* tetragonal MgAg5Al4 (P4/mmm, No. 123): DFT-PBEsol volume of the unit cell 165.0 Å³, number of atoms in the cell 10
* tetragonal CaLa4Zn5 (P4/mmm, No. 123): DFT-r2SCAN unit cell volume 260.9 Å³, number of atoms in the cell 10, volume per atom 26.09 Å³
* cubic YBi3O6 (Im-3m, No. 229): DFT-r2SCAN cell volume V (Z = 8) 1329 Å³
* KInSnS4 (P2/m): r2SCAN+rVV10 volume of the conventional unit cell 182.4 Å³, number of atoms in the cell 7, volume per atom 26.06 Å³